Computed values

Ga₂Sb₂NP₃ [P3m1] by RPA@r²SCAN → ΔE_f 0.11 eV/atom
RbRhUSe₃ [Cmcm] by r²SCAN+rVV10 → ΔE_f -1.21 eV/atom
DyHCl₂ [P2₁/m] by r²SCAN+rVV10 → ΔE_f -2.02 eV/atom
cristobalite-type BPO₄ [I4̄] by r²SCAN+rVV10 → ΔE_f -2.52 eV/atom